Simulation summary

Crystal  Space group  Theory  Result
3C-SiC  F-43m  r2SCAN  cell volume (8 atoms) 82.67 Å³
Ni5Lu  P6/mmm  PET-OMat-S (machine-learned potential)  volume of the conventional unit cell 79.01 Å³; number of atoms in the cell 6
ordered Ga0.625In0.375N  P3m1  MACE-MPA-0 (machine-learned potential)  unit cell volume 212.3 Å³; number of atoms in the cell 16; volume per atom 13.27 Å³
InAl5N6  R3  AM05  volume of the unit cell (hexagonal axes) 402.8 Å³; number of atoms in the cell 36
Zn3MgS3Se  Cm  PET-MAD-S 1.6 (machine-learned potential)  volume of the unit cell 338.5 Å³; number of formula units Z 2
KInTe2  I-4m2  PBEsol  conventional cell volume 284.3 Å³; number of formula units Z 2
Co4KSb12  Im-3  PBEsol  volume of the unit cell 744.9 Å³; number of atoms in the cell 34; volume per atom 21.91 Å³
V2RbCsN4  F-43m  PET-OMAD-S (machine-learned potential)  volume of the conventional unit cell 561.7 Å³; number of formula units Z 4
YScTaNbO8  P2  MACE-MPA-0+D3(BJ) (machine-learned potential)  conventional cell volume (Z = 1) 147.8 Å³; volume per atom 12.32 Å³
DyICl2  Cmcm  optB88-vdW  unit cell volume (Z = 4) 447.5 Å³; volume per atom 27.97 Å³
AlIr6Co  Fm-3m  r2SCAN  conventional cell volume (Z = 4) 440.6 Å³; volume per atom 13.77 Å³
NaLiHSiB3O8  P21/c  BLYP  volume of the unit cell (Z = 4) 629.4 Å³; volume per atom 10.49 Å³
SnNi16Mg7O32  I-42m  r²SCAN+U  unit cell volume 1135 Å³; number of atoms in the cell 112
HfZrS4  P-3m1  PBE+D3(BJ)  volume of the conventional unit cell 259.8 Å³; number of formula units Z 2; volume per atom 21.65 Å³
Ti3Ni2Al  P4/mmm  PBEsol  volume of the unit cell (6 atoms) 84.22 Å³
Cu2BaBP  I4mm  SevenNet-l3i5 (machine-learned potential)  unit-cell volume (10 atoms) 178.4 Å³
AuPt2Lu  I4/mmm  r2SCAN  unit-cell volume (Z = 2) 139.8 Å³
YNaCs2H3F3  R3m  r2SCAN  unit cell volume (hexagonal axes) 571.2 Å³; number of formula units Z 3
wurtzite GaP  P6_3mc  r2SCAN  unit-cell volume 81.01 Å³; number of atoms in the cell 4
Sc3Al2AgSe8  R3m  BEEF-vdW  cell volume (hexagonal axes, Z = 3) 1038 Å³
Ag3NbSe4  P-43m  AM05  volume of the unit cell (8 atoms) 229.3 Å³; volume per atom 28.66 Å³
Ti3AlS6  P-1  r2SCAN  unit-cell volume 179.2 Å³; number of formula units Z 1; volume per atom 17.92 Å³
DyPr3Cs4S8  R-3m  r²SCAN+rVV10  cell volume (hexagonal axes) 1474 Å³; number of formula units Z 3; volume per atom 30.70 Å³
Zn3Mg3Ca  P6_3/m  r2SCAN  volume of the unit cell (Z = 2) 286.9 Å³; volume per atom 20.49 Å³